Calculated properties

Within AM05, Ru$_{2}$VSi (Fm-3m, no. 225) is found to have a V spin magnetic moment m$_{s}$ of 0.68 μB. Within r2SCAN+rVV10, D022 VNi$_{3}$ (I4/mmm, no. 139) is found to have a V spin magnetic moment m$_{s}$ of 0.00 μB and a Ni spin magnetic moment m$_{s}$ of 0.00 μB.